Computed values

Mg2Zr3Au3 (P63/mcm) by r2SCAN -> resistivity × MFP, worst axis 43.4 ×10⁻¹⁶ Ω m²
MnSb4 (C2/m) by r2SCAN+rVV10 -> resistivity × MFP, worst axis 37.7 ×10⁻¹⁶ Ω m²
TiFe2Zn (P4/mmm) by r2SCAN -> resistivity × MFP, worst axis 13.4 ×10⁻¹⁶ Ω m², spin polarization of the current 21 %
Pt5AlSb (P4/mmm) by r2SCAN -> resistivity × MFP, worst axis 49.9 ×10⁻¹⁶ Ω m²
Sr2Ag2Al (C2/m) by r2SCAN -> resistivity × MFP, worst axis 40.5 ×10⁻¹⁶ Ω m²
CrNiRh2 (I4/mmm) by r2SCAN -> resistivity × MFP, worst axis 8.99 ×10⁻¹⁶ Ω m²
Sm3Ir (Pnma) by r2SCAN -> resistivity × MFP, worst axis 31.1 ×10⁻¹⁶ Ω m², spin polarization of the current 4 %
K4Au7Ge2 (R-3m) by r2SCAN -> resistivity × MFP, worst axis 54.8 ×10⁻¹⁶ Ω m²